DFT results

Task: estimate the DFT-PBE result for Gd2PdCd in Fm-3m.
Answer: mass density 8.96 g cm⁻³, formation energy with respect to competing phases 73 meV/atom, cohesive energy E$_{c}$ 3.49 eV per atom and total density of states (TDOS) at E$_{F}$ 0.67 per eV per atom

Q: What does r²SCAN+rVV10 give for Tl6AsCl3 in R-3c?
A: The mass density is 7.26 g cm⁻³, the formation energy with respect to competing phases is 129 meV/atom and the cohesive energy E$_{c}$ is 2.72 eV per atom.

Task: estimate the DFT (r2SCAN) result for Y2Fe3NiGe2Si2 in C2.
Answer: mass density 6.31 g cm⁻³, cohesive energy E$_{c}$ 4.97 eV per atom and total density of states (TDOS) at E$_{F}$ 0.433 per eV per atom

Task: estimate the DFT-PBEsol result for PtTh in Cmcm.
Answer: mass density 14.85 g cm⁻³ and total density of states (TDOS) at E$_{F}$ 0.66 per eV per atom

Q: What does DFT (r2SCAN) give for NbNa$_{6}$PS$_{8}$ in F-43m?
A: The mass density is 1.34 g cm⁻³, the formation energy with respect to competing phases is 60 meV/atom and the cohesive energy E$_{c}$ is 3.62 eV per atom.

Q: What does r²SCAN+rVV10 give for Ac3Au3As4 in I-43d?
A: The mass density is 10.33 g cm⁻³, the formation energy with respect to competing phases is 58 meV/atom and the cohesive energy E$_{c}$ is 4.55 eV per atom.

Q: What does r²SCAN+D4 give for AgH3F4 in C2/m?
A: The mass density is 3.17 g cm⁻³.

Task: estimate the DFT (r2SCAN) result for AlNaGe in P4/nmm.
Answer: mass density 3.22 g cm⁻³, cohesive energy E$_{c}$ 3.11 eV per atom and total density of states (TDOS) at E$_{F}$ 0.10 per eV per atom

Task: estimate the DFT-PBEsol result for Hf2TiCN2 in P3m1.
Answer: mass density 11.18 g cm⁻³, average nearest-neighbor distance ⟨d$_{NN}$⟩ 2.201 angstrom, a 3.158 angstrom, cell parameter along the c axis 7.649 angstrom and average of the 6 shortest interatomic distances from the Ti site 2.192 angstrom

Q: What does DFT (r2SCAN) give for CaBaF$_{4}$ in Pnma?
A: The mass density is 4.74 g cm⁻³, the formation energy with respect to competing phases is 76 meV/atom and the cohesive energy E$_{c}$ is 5.41 eV per atom.

Task: estimate the r²SCAN+rVV10 result for Bi$_{3}$CsS$_{5}$ in Pnma (spin polarisation off).
Answer: mass density 5.88 g cm⁻³ and cohesive energy E$_{c}$ 3.34 eV per atom

Task: estimate the r²SCAN+D4 result for P$_{2}$O$_{2}$F$_{4}$ in P-1.
Answer: mass density 2.36 g cm⁻³

Task: estimate the DFT (r2SCAN) result for K2SrCoH5 in I4mm.
Answer: mass density 2.84 g cm⁻³, formation energy with respect to competing phases 238 meV/atom and cohesive energy E$_{c}$ 2.39 eV per atom

Task: estimate the DFT (r2SCAN) result for YSc$_{3}$B$_{4}$O$_{12}$ in R32.
Answer: mass density 3.53 g cm⁻³, formation energy with respect to competing phases 18 meV/atom and cohesive energy E$_{c}$ 7.03 eV per atom

Q: What does DFT (r2SCAN) give for Y6RuGa in P21/m?
A: The mass density is 5.21 g cm⁻³, the formation energy with respect to competing phases is 23 meV/atom, the cohesive energy E$_{c}$ is 4.56 eV per atom and the total density of states (TDOS) at E$_{F}$ is 0.77 per eV per atom.

Q: What does r²SCAN+rVV10 give for MgCd2MnTe4 in Pmn21?
A: The mass density is 5.05 g cm⁻³, the formation energy with respect to competing phases is 11 meV/atom and the cohesive energy E$_{c}$ is 2.89 eV per atom.

Q: What does r²SCAN+rVV10 give for Cr3TeIBr6 in P3m1?
A: The mass density is 4.79 g cm⁻³, the formation energy with respect to competing phases is 16 meV/atom and the cohesive energy E$_{c}$ is 3.11 eV per atom.

Task: estimate the DFT (r2SCAN) result for MoSrBaO$_{5}$ in Pna2$_{1}$.
Answer: mass density 5.76 g cm⁻³ and cohesive energy E$_{c}$ 5.79 eV per atom

Q: What does DFT (r2SCAN) give for Li3Pd4Pb in Cmmm?
A: The mass density is 9.09 g cm⁻³, the formation energy with respect to competing phases is -8 meV/atom, the cohesive energy E$_{c}$ is 3.43 eV per atom and the total density of states (TDOS) at E$_{F}$ is 0.22 per eV per atom.

Q: What does r²SCAN+U give for MnTl$_{2}$F$_{6}$ in Fm-3m?
A: The mass density is 6.27 g cm⁻³.

Task: estimate the DFT-PBE result for ScHfSi in Fmmm.
Answer: mass density 7.20 g cm⁻³, formation energy with respect to competing phases 94 meV/atom, cohesive energy E$_{c}$ 5.65 eV per atom and total density of states (TDOS) at E$_{F}$ 1.30 per eV per atom

Q: What does DFT (r2SCAN) give for RuSb$_{2}$Te in Immm?
A: The mass density is 7.69 g cm⁻³, the cohesive energy E$_{c}$ is 3.67 eV per atom and the total density of states (TDOS) at E$_{F}$ is 0.05 per eV per atom.

Task: estimate the r²SCAN+rVV10 result for Ga$_{2}$MgTe$_{4}$ in I-4.
Answer: mass density 5.01 g cm⁻³, formation energy with respect to competing phases -5 meV/atom and cohesive energy E$_{c}$ 3.13 eV per atom

Task: estimate the DFT (r2SCAN) result for Zr$_{4}$Hf$_{5}$C in P6$_{3}$/mmc (spin polarisation off).
Answer: mass density 10.01 g cm⁻³, cohesive energy E$_{c}$ 6.38 eV per atom and total density of states (TDOS) at E$_{F}$ 1.16 per eV per atom

Q: What does vdW-DF-cx give for BiTeI (bismuth tellurium iodide) in P3m1?
A: The mass density is 6.88 g cm⁻³ and the formation energy with respect to competing phases is -30 meV/atom.
Experimentally, it has a density of 6.91 g/cm³.

Task: estimate the DFT (r2SCAN) result for CaPbFe2O5 in Amm2.
Answer: mass density 6.57 g cm⁻³, formation energy with respect to competing phases 55 meV/atom and cohesive energy E$_{c}$ 5.06 eV per atom

Task: estimate the DFT (r2SCAN) result for CsLiMnS2 in I-4m2.
Answer: mass density 3.58 g cm⁻³, formation energy with respect to competing phases -32 meV/atom and cohesive energy E$_{c}$ 3.70 eV per atom

Task: estimate the DFT (r2SCAN) result for LaBiCu2S4 in Pc.
Answer: mass density 6.13 g cm⁻³ and cohesive energy E$_{c}$ 4.22 eV per atom

Q: What does r²SCAN+rVV10 give for NaGeI$_{3}$ in R3c?
A: The mass density is 4.27 g cm⁻³ and the cohesive energy E$_{c}$ is 2.64 eV per atom.

Task: estimate the r²SCAN+rVV10 result for BeRb$_{2}$Se$_{2}$ in Ibam.
Answer: mass density 3.89 g cm⁻³ and cohesive energy E$_{c}$ 3.42 eV per atom

Task: estimate the DFT-PBE result for BaCsI$_{3}$ in R-3.
Answer: mass density 3.52 g cm⁻³, formation energy with respect to competing phases 5 meV/atom and cohesive energy E$_{c}$ 3.03 eV per atom
Experiment gives BaCsI3 (phase not stated) a density of 4.8 g/cm³ (single crystal, Eu-doped).

Q: What does r²SCAN+rVV10 give for TiAsSe in P4/nmm?
A: The mass density is 6.36 g cm⁻³, the formation energy with respect to competing phases is 139 meV/atom, the cohesive energy E$_{c}$ is 4.44 eV per atom and the total density of states (TDOS) at E$_{F}$ is 0.54 per eV per atom.